With r2SCAN+U+rVV10, we obtain for trigonal Rb3Cu2MnBr8 [P-3m1] a saturation magnetization of 0.11 T and a spin polarization at the Fermi level of 100 %.

With HSE06, we obtain for a (1 1 0)-oriented tetragonal Mg4In2N surface [I41/amd] (film 6.2 angstroms in thickness) a work function of 3.8 eV.

Calculations on monoclinic Mg8Ni2In [C2/m] with r²SCAN yield an orbital-resolved DOS at E_F for Ni 3d (eV⁻¹ per Ni atom) of 0.42, an orbital-resolved DOS at E_F for In 5s (eV⁻¹ per In atom) of 0.055 and an orbital-resolved DOS at E_F for In 5p (eV⁻¹ per In atom) of 0.55.

Calculations on tetragonal Ti2ZrNi4Sb4 [I-42m] ([100], [001] shear strain component = +1.5%) with DD-r2SCANH+SOC yield a calculated smallest direct gap of 1.325 eV.

With PBEsol + SOC, we obtain for CsCl-type YTl a ħω_p of 3.7 eV, a v_F,rms of 0.41 ×10⁶ m/s, a logarithmic average phonon frequency ω_log of 7.4 meV, an Allen–Dynes root-mean-square phonon frequency ω_2 of 10 meV, a λ⟨ω²⟩ of 32 meV² and a median phonon energy weighted by α²F(ω)/ω of 7.2 meV.

Calculations on D022 WNi3 with r2SCAN+rVV10 yield a density of states N(E) averaged over approximately E_F ± 0.2 eV of 0.638 states/eV per atom and an average Fermi velocity of 3.289 10⁵ m/s.

Calculations on Cs2NaSbBr6 [Fm-3m] with LDA yield a mean atomic volume of 33 Å^3/atom.

With r²SCAN, we obtain for rhombohedral HfZr2NbZn8 [R3m] an average Bader charge of Hf of 1.24 e, an average Bader charge of Zr of 1.12 e, an average Bader charge of Nb of 0.49 e and an average Bader charge of Zn of -0.50 e.

With r2SCAN+rVV10, we obtain for monoclinic BaAu2GeTe2S2 [C2] a crystallographic density D_x of 6.58 g/cm^3.

Calculations on trigonal Tl3Bi2Cl6F3 [P321] with r2SCAN+rVV10 yield a Cl quadrupolar coupling constant C_Q (absolute value) of 16.8 MHz, a highest Cl NQR frequency of 8.55 MHz, a principal component of the electric field gradient at the fluorine site of 6.47 ×10²¹ V/m² and a η_Q(F) of 0.35.

With r²SCAN, we obtain for monoclinic La2Y3Si4 [P21/c] a principal component of the electric field gradient at the lanthanum site of 9.78 ×10²¹ V/m², a η_Q(La) of 0.30, a La quadrupolar coupling constant C_Q (absolute value) of 48.7 MHz and a highest La NQR frequency of 10.3 MHz.

With r2SCAN+rVV10, we obtain for hexagonal CsTi3Bi5 [P6/mmm] a heat of formation of -0.4 eV atom⁻¹.